Computed values

| Crystal | Symmetry | Method | Result |
|---|---|---|---|
| SrZnPuO$_5$ | C2/c | r2SCAN | m*$_{DOS}$ (electrons) 6.1 m_0; effective density of states for electrons at T = 300 K 3.8e+20 cm^-3; energy distance to the next-lowest conduction band with the same spin orientation 0.04 eV; hole eff. mass 25 m_0; valence-band density-of-states effective mass 13 m_0; N$_V$ (300 K) 1.1e+21 cm^-3 |
| NaAcOsO$_6$ | P312 | r2SCAN | m*$_{DOS}$ (electrons) 1.1 m_0; effective density of states for electrons at T = 300 K 3e+19 cm^-3; splitting between the lowest and second-lowest conduction bands 0.38 eV; hole eff. mass 6.2 m_0; valence-band density-of-states effective mass 11 m_0; N$_V$ (300 K) 8.6e+20 cm^-3 |
| BaReO$_4$Cl | Pmn2$_1$ | r2SCAN | m*$_{DOS}$ (electrons) 19 m_0; effective density of states for electrons at T = 300 K 2.1e+21 cm^-3; splitting between the lowest and second-lowest conduction bands 0.00 eV; hole eff. mass 2.5 m_0; valence-band density-of-states effective mass 3.4 m_0; N$_V$ (300 K) 1.6e+20 cm^-3 |
| NaZnInCl$_4$ | P2$_1$/m | r2SCAN+rVV10 | m*$_{DOS}$ (electrons) 2.4 m_0; effective density of states for electrons at T = 300 K 9.1e+19 cm^-3; splitting between the lowest and second-lowest conduction bands 0.00 eV; hole eff. mass 1.2 m_0; valence-band density-of-states effective mass 2.2 m_0; N$_V$ (300 K) 8.3e+19 cm^-3 |
| Sr8P5F | I-4 | r2SCAN+rVV10 | m*$_{DOS}$ (electrons) 0.41 m_0; effective density of states for electrons at T = 300 K 6.7e+18 cm^-3; splitting between the lowest and second-lowest conduction bands 0.64 eV; hole eff. mass 0.90 m_0; valence-band density-of-states effective mass 1.6 m_0; N$_V$ (300 K) 5.2e+19 cm^-3 |
| Cs$_2$Hg$_3$S$_4$ | Ibam | r2SCAN+rVV10 | m*$_{DOS}$ (electrons) 0.32 m_0; effective density of states for electrons at T = 300 K 4.6e+18 cm^-3; splitting between the lowest and second-lowest conduction bands 0.70 eV; hole eff. mass 4.3 m_0; valence-band density-of-states effective mass 8.2 m_0; N$_V$ (300 K) 5.9e+20 cm^-3 |
| C$_{16}$H$_{18}$ClN$_3$O$_2$ | P$\bar{1}$ | r2SCAN+rVV10 | m*$_{DOS}$ (electrons) 12 m_0; effective density of states for electrons at T = 300 K 1e+21 cm^-3; splitting between the lowest and second-lowest conduction bands 0.04 eV; hole eff. mass 10 m_0; valence-band density-of-states effective mass 8.4 m_0; N$_V$ (300 K) 6.1e+20 cm^-3 |
| Li3GdSb2 | P-3m1 | r2SCAN | m*$_{DOS}$ (electrons) 0.65 m_0; effective density of states for electrons at T = 300 K 1.3e+19 cm^-3; energy distance to the next-lowest conduction band with the same spin orientation 0.01 eV; hole eff. mass 0.33 m_0; valence-band density-of-states effective mass 0.58 m_0; N$_V$ (300 K) 1.1e+19 cm^-3 |
| high tridymite (SiO$_2$) | - | r2SCAN | m*$_{DOS}$ (electrons) 0.61 m_0; effective density of states for electrons at T = 300 K 1.2e+19 cm^-3; splitting between the lowest and second-lowest conduction bands 1.79 eV; hole eff. mass 2.1 m_0; valence-band density-of-states effective mass 9.7 m_0; N$_V$ (300 K) 7.5e+20 cm^-3 |
| K$_2$BiNpO$_6$ | Fm$\bar{3}$m | r2SCAN | m*$_{DOS}$ (electrons) 50 m_0; effective density of states for electrons at T = 300 K 8.9e+21 cm^-3; splitting between the lowest and second-lowest conduction bands 0.83 eV; hole eff. mass 6.7 m_0; valence-band density-of-states effective mass 8.5 m_0; N$_V$ (300 K) 6.2e+20 cm^-3 |
| Rb2SrPuBr8 | P2/m | r2SCAN+rVV10 | m*$_{DOS}$ (electrons) 17 m_0; effective density of states for electrons at T = 300 K 1.7e+21 cm^-3; energy distance to the next-lowest conduction band with the same spin orientation 0.13 eV; hole eff. mass 33 m_0; valence-band density-of-states effective mass 14 m_0; N$_V$ (300 K) 1.4e+21 cm^-3 |
| Pr$_3$Mn$_2$Sb$_3$O$_{14}$ | R$\bar{3}$m | r2SCAN+U | m*$_{DOS}$ (electrons) 0.26 m_0; effective density of states for electrons at T = 300 K 3.4e+18 cm^-3; energy distance to the next-lowest conduction band with the same spin orientation 1.50 eV; exchange splitting between the conduction band minima of the two spin channels 0.09 eV; hole eff. mass 8.1 m_0; valence-band density-of-states effective mass 10 m_0 |
| LiInMo2O8 | C2/c | r2SCAN | m*$_{DOS}$ (electrons) 8.2 m_0; effective density of states for electrons at T = 300 K 5.9e+20 cm^-3; splitting between the lowest and second-lowest conduction bands 0.06 eV; hole eff. mass 4.0 m_0; valence-band density-of-states effective mass 5.7 m_0; N$_V$ (300 K) 3.4e+20 cm^-3 |
| ringwoodite (Mg$_2$SiO$_4$) | - | r2SCAN | m*$_{DOS}$ (electrons) 0.40 m_0; effective density of states for electrons at T = 300 K 6.5e+18 cm^-3; splitting between the lowest and second-lowest conduction bands 1.89 eV; hole eff. mass 4.2 m_0; valence-band density-of-states effective mass 23 m_0; N$_V$ (300 K) 2.7e+21 cm^-3 |
| GdHO | F-43m | r2SCAN | m*$_{DOS}$ (electrons) 2.4 m_0; effective density of states for electrons at T = 300 K 9.5e+19 cm^-3; energy distance to the next-lowest conduction band with the same spin orientation 0.00 eV; hole eff. mass 2.8 m_0; valence-band density-of-states effective mass 9.7 m_0; N$_V$ (300 K) 7.6e+20 cm^-3 |
| SrBeGe$_2$O$_6$ | C2/c | r2SCAN | m*$_{DOS}$ (electrons) 0.47 m_0; effective density of states for electrons at T = 300 K 8.1e+18 cm^-3; splitting between the lowest and second-lowest conduction bands 1.31 eV; hole eff. mass 5.4 m_0; valence-band density-of-states effective mass 7.4 m_0; N$_V$ (300 K) 5.1e+20 cm^-3 |
| RbHgGa$_2$I$_8$ | P$\bar{3}$ | r2SCAN+rVV10 | m*$_{DOS}$ (electrons) 0.45 m_0; effective density of states for electrons at T = 300 K 7.5e+18 cm^-3; energy distance to the next-lowest conduction band with the same spin orientation 1.53 eV; hole eff. mass 3.3 m_0; valence-band density-of-states effective mass 7.0 m_0; N$_V$ (300 K) 4.6e+20 cm^-3 |
| BaCuF5 | Immm | r2SCAN | m*$_{DOS}$ (electrons) 14 m_0; effective density of states for electrons at T = 300 K 1.3e+21 cm^-3; hole eff. mass 2.2 m_0; valence-band density-of-states effective mass 13 m_0; N$_V$ (300 K) 1.1e+21 cm^-3; energy separation between the two highest valence bands 1.12 eV |
| C$_{30}$H$_{34}$P$_2$S$_2$ | P1 | r2SCAN+rVV10 | m*$_{DOS}$ (electrons) 9.9 m_0; effective density of states for electrons at T = 300 K 7.9e+20 cm^-3; splitting between the lowest and second-lowest conduction bands 0.59 eV; hole eff. mass 7.9 m_0; valence-band density-of-states effective mass 7.0 m_0; N$_V$ (300 K) 4.6e+20 cm^-3 |
| Ca2N2Se | P-1 | r2SCAN | m*$_{DOS}$ (electrons) 0.98 m_0; effective density of states for electrons at T = 300 K 2.4e+19 cm^-3; energy distance to the next-lowest conduction band with the same spin orientation 0.31 eV; hole eff. mass 1.9 m_0; valence-band density-of-states effective mass 2.1 m_0; N$_V$ (300 K) 7.8e+19 cm^-3 |
| Ca$_6$PoSe$_5$ | C2/m | r2SCAN+rVV10 | m*$_{DOS}$ (electrons) 1.0 m_0; effective density of states for electrons at T = 300 K 2.5e+19 cm^-3; splitting between the lowest and second-lowest conduction bands 0.60 eV; hole eff. mass 0.67 m_0; valence-band density-of-states effective mass 0.72 m_0; N$_V$ (300 K) 1.5e+19 cm^-3 |
| Cs$_2$NaGdSb$_2$ | Ibam | r2SCAN+rVV10 | m*$_{DOS}$ (electrons) 1.9 m_0; effective density of states for electrons at T = 300 K 6.5e+19 cm^-3; energy distance to the next-lowest conduction band with the same spin orientation 0.00 eV; hole eff. mass 1.1 m_0; valence-band density-of-states effective mass 2.0 m_0; N$_V$ (300 K) 6.9e+19 cm^-3 |
| LaLu$_3$S$_6$ | P2$_1$/m | r2SCAN | m*$_{DOS}$ (electrons) 0.75 m_0; effective density of states for electrons at T = 300 K 1.6e+19 cm^-3; splitting between the lowest and second-lowest conduction bands 0.65 eV; hole eff. mass 0.64 m_0; valence-band density-of-states effective mass 0.79 m_0; N$_V$ (300 K) 1.8e+19 cm^-3 |
| C$_{13}$H$_{14}$BrN$_3$O$_2$ | P$\bar{1}$ | r2SCAN+rVV10 | m*$_{DOS}$ (electrons) 5.5 m_0; effective density of states for electrons at T = 300 K 3.3e+20 cm^-3; splitting between the lowest and second-lowest conduction bands 0.07 eV; hole eff. mass 7.3 m_0; valence-band density-of-states effective mass 6.1 m_0; N$_V$ (300 K) 3.8e+20 cm^-3 |